Computed values

r2SCANh run on orthorhombic Ti2ON2 (Ibca, #73) finished: magnetization M = 0.00 μB/atom
r2SCAN meta-GGA run on trigonal Au2In3 (P-3m1, #164) finished: magnetization M = 0.00 μB/atom